At the derived from the RPA on the volume (on r2SCAN's orbitals) level, TiHfC2 in R-3m shows a theoretical density from the RPA equilibrium volume of 9.21 g cm⁻³.